Simulation summary

Formula  Symmetry  Theory  Remark  Total magnetic moment per formula unit [μB]
orthorhombic GaAl3Pt2Rh4Ir2Mn4  Fmm2  WC  another spin order may be lower  17.67
rhombohedral SnRu2CaO6  R32  DFT-PBEsol  another spin order may be lower  1.67
triclinic Al4IrCoTi4  P-1  v2-sregTM  another spin order may be lower  1.81
HgZn4Se4S  Imm2  DFT (r2SCAN)  -  0.00
CuMoO4-III  P-1  DFT (r2SCAN)  not the ground state  1.00
tetragonal Fe12Tb5Sb7  P4/mmm  DFT (r2SCAN)  4f moments left out; the magnetic order is undecided  32.77
monoclinic Bi8Pt5I3  C2/m  r2SCAN+rVV10  -  0.00
tetragonal In2Ni5Co  I4/mmm  DFT-PBEsol  another spin order may be lower  2.63
orthorhombic Lu2RbO2F3  Cmmm  DFT (r2SCAN)  -  0.00
tetragonal FeLuNS  P4/mmm  OFR2  not the ground state  3.25
orthorhombic NbThB4  Cmmm  DFT (r2SCAN)  -  0.00
tetragonal Ni4SrLiP4  P4/mmm  DFT (r2SCAN)  -  0.00
tetragonal ZnAlMn2  P4/mmm  DFT (LDA)  other calculations of this phase find no net moment  4.44
monoclinic YCsGeS4  P21  DFT (r2SCAN)  -  0.00
tetragonal Ga2Te3  P42/mnm  r2SCAN+rVV10  -  0.00
orthorhombic PdRh5Mn6  Cmmm  DFT-PBEsol  other calculations of this phase find no net moment  25.14
orthorhombic MgO2H2  Pmc21  r2SCAN+rVV10  -  0.00
monoclinic Ga3Pr5  Cm  DFT (r2SCAN)  4f moments left out  0.22
CsCoCrF7  Cmcm  DFT (r2SCAN)  -  0.00
tetragonal Pd5FeCo2  I4/mmm  WC  another spin order may be lower  8.73
tetragonal Al3Ca5  I4/mcm  DFT (r2SCAN)  -  0.12
tetragonal TcCs2ICl5  I4mm  r2SCAN+rVV10  -  0.00
rhombohedral LaCsTe2  R-3m  r2SCAN+rVV10  -  0.00
tetragonal ScLaSiO  P4/nmm  DFT (r2SCAN)  -  0.00